Formula & Space group & Case & Functional & Remark & Result \\
\hline
Ti4NbIn3 & I4/mmm & - & r2SCAN meta-GGA & - & C11 202 GPa; C12 41.6 GPa; C13 107 GPa; C33 138 GPa; C44 85.9 GPa; C66 33.1 GPa \\
AgCuF4 & P2_1/c, no. 14 & temp. 300 K & r2SCAN meta-GGA & - & 50% quantile of the κ_L-weighted phonon frequency distribution 53 1/cm; 90% quantile of the κ_L-weighted phonon frequency distribution 175 1/cm \\
MgRuGa & Amm2, no. 38 & - & r2SCAN meta-GGA & metallic, and in good metals electrons carry most of the heat & bulk/shear modulus ratio 1.87; v_l 5.60 km/s; transverse acoustic velocity 3.13 km/s; average elastic wave velocity v_m 3.49 km/s; Debye temperature 423 K; theoretical minimum κ_L 1.1 W m-1 K-1 \\
Au5Zn & Cmmm, no. 65 & - & r2SCAN meta-GGA & - & imaginary dielectric function ε_2 (interband only) at 0.5 eV 94; imaginary dielectric function ε_2 (interband only) at 0.75 eV 40; imaginary dielectric function ε_2 (interband only) at 1 eV 19; imaginary dielectric function ε_2 (interband only) at 1.25 eV 10; imaginary dielectric function ε_2 (interband only) at 1.5 eV 7.6; imaginary dielectric function ε_2 (interband only) at 2 eV 4.7 \\